DFT results

Calculations on CuGaGeS4 (I-4, #82) with DFT-r2SCAN yield a largest longitudinal component of the piezoelectric stress tensor in any direction of 0.14 C/m2, a largest longitudinal piezoelectric charge coefficient of 1.5 pC/N, a largest shear piezoelectric modulus d of 2.7 pC/N, an absolute value of the hydrostatic piezoelectric modulus d_h of 0.0 pC/N, a largest longitudinal open-circuit electric field per unit uniaxial stress of 17.9 mV m/N and a largest electromechanical coupling k_t² of 0.2 %.

With DFT-r2SCAN, we obtain for Rb2LiAsO4 (Cmc21) a largest longitudinal component of the piezoelectric stress tensor in any direction of 0.06 C/m2, a largest longitudinal piezoelectric charge coefficient of 2.7 pC/N, a largest shear piezoelectric modulus d of 6.2 pC/N, an absolute value of the hydrostatic piezoelectric modulus d_h of 0.1 pC/N, a largest longitudinal open-circuit electric field per unit uniaxial stress of 41.0 mV m/N and a largest electromechanical coupling k_t² of 0.1 %.

With DFT-r2SCAN, we obtain for Li2O2 (P-6m2, #187) a largest longitudinal component of the piezoelectric stress tensor in any direction of 0.74 C/m2, a largest longitudinal piezoelectric charge coefficient of 6.8 pC/N, a largest shear piezoelectric modulus d of 13.5 pC/N, an absolute value of the hydrostatic piezoelectric modulus d_h of 0.0 pC/N, a largest longitudinal open-circuit electric field per unit uniaxial stress of 87.7 mV m/N and a largest electromechanical coupling k_t² of 4.5 %.

Calculations on As2SO6 (P21212, #18) with r2SCAN+rVV10 and r2SCAN yield a largest longitudinal component of the piezoelectric stress tensor in any direction of 0.08 C/m2, a largest longitudinal piezoelectric charge coefficient of 5.4 pC/N, an absolute value of the hydrostatic piezoelectric modulus d_h of 0.0 pC/N, a largest longitudinal open-circuit electric field per unit uniaxial stress of 68.1 mV m/N, a largest electromechanical coupling k_t² of 0.2 % and a maximum TSM electromechanical coupling k² of 1.8 %.